barium strontium lead sulfide Ba<sub>2</sub>SrPbS<sub>4</sub> in P2/m by vdW-DF-cx → volume of the unit cell 235.0 Å³, number of atoms in the cell 8, volume per atom 29.37 Å³
LaAlPAs in P-4m2 by DFT (PBEsol) → cell volume 226.6 Å³, number of formula units Z 2